DFT results

| formula | symmetry | functional | unit cell volume (hexagonal axes) [Å³] | number of atoms in the cell | volume per atom [Å³] |
|---|---|---|---|---|---|
| Bi2ScAlO6 | R3 | DFT (r2SCAN) | 372.9 | 30 | 12.43 |